Simulation summary

- kermesite (antimony oxysulfide): r²SCAN+rVV10 shifted to the HSE06 gap computed energy difference ΔE (absorption onset minus band gap) 0.32 eV, lowest photon energy with direct absorption coefficient α_dir ≥ 10 μm⁻¹ 3.04 eV, α_direct at λ = 589 nm 0.51 per μm, photovoltaic efficiency limit of a 0.5 μm film from direct optical transitions 17.8 %
- HfTaSe3Te (P3m1), arsenic atom occupying a tellurium lattice site (As_Te), 1 in 4: vdW-DF2 (remark: doubtful: it includes the strain energy of another functional's geometry) substitution energy E_sub 0.0 eV
- Fe7Al12 (P-1): DFT-r2SCAN 3d-projected electron count per Fe site in the occupied bands 6.9, Fe 3d-band center vs. E_F (occupied states) -2.54 eV, 3p-projected electron count per Al site in the occupied bands 2.3, Al 3p-band center vs. E_F (occupied states) -4.23 eV
- Rb2AgHgBr5 (Cmc21): r²SCAN+rVV10 E_f -1.2 eV atom⁻¹
- ScAuSn (P6_3mc): DFT-r2SCAN E_f -0.8 eV atom⁻¹
- ScTi5Co6 (Immm): DFT-r2SCAN E_f -0.4 eV atom⁻¹
- Tl9SmTe6 (I4/m): r²SCAN+rVV10 conduction-band effective mass 0.22 m₀
- Ti2TcO6 (Imm2): DFT-HSE06 computed smallest valence-to-conduction band separation at the same k-point 2.26 eV
- Hg7Se3Te4 (Cm), lithium atom occupying a mercury lattice site (Li_Hg) (site 6 of 7), 1 in 21: PET-MAD-S 1.6+D3(BJ) (machine-learned potential) substitution energy E_sub -1.4 eV
- InGa2P3 (Cmc2_1): r²SCAN+rVV10 calculated density 4.42 g/cc, decomposition energy ΔE_d (compound minus competing phases) 15 meV/atom, atomization energy per atom 3.67 eV atom⁻¹
- I-42d MgGeAs2(101) on C2/c Ta2O5(110): r²SCAN+rVV10 W_sep 1.32 J m⁻², shortest interatomic distance across the interface 1.94 Å, interface dipole potential step ΔV 0.858 eV
- La3Re2O9 (P-1): DFT-r2SCAN electron Fröhlich coupling constant 4.53, polaron binding energy E_pol (electron) 245 meV, effective LO phonon energy ħω_LO 51 meV
- Mg2C (Fm-3m), +2.25% biaxial strain in the (110) plane, other dimensions held: r²SCAN+D4 lowest ω_opt(Γ) (< 0 if imaginary) 354.5 cm^-1, relative permittivity ε_r (electronic contribution, averaged over directions) 8.059, n_avg (long-wavelength limit, mean over directions) 2.839
- palladium disulfide (C2/m), at 300 K: r²SCAN+rVV10 a-axis phonon thermal conductivity κ_ph 1.1 W m⁻¹ K⁻¹, κ_L,b 35 W m⁻¹ K⁻¹, κ_L,c 14 W m⁻¹ K⁻¹
- K2PtS2 (Cmc2_1), at 3 GPa: DFT-HSE06 computed band gap E_g 2.5 eV
- Ag4(SO4)Te (P213): the study of doping limits (r²SCAN, against HSE06's band edges) n-type dopability limit below the conduction-band minimum (CBM) -0.19 eV, E_F − E_V at the p-type doping limit 0.53 eV, lower of the two doping limits, each measured into the gap from its band edge -0.19 eV